Simulation summary

Calculations on Dy5(BO3)2F9 (C2/c) with DFT (r2SCAN) yield a Dy 5d orbital occupancy per atom of 1.0, a mean energy of the filled dysprosium 5d states measured from the valence band edge of -3.45 eV, a B 2p orbital occupancy per atom of 1.0, a mean energy of the filled boron 2p states measured from the valence band edge of -4.18 eV, an O 2p orbital occupancy per atom of 4.9 and a mean energy of the filled oxygen 2p states measured from the valence band edge of -2.26 eV.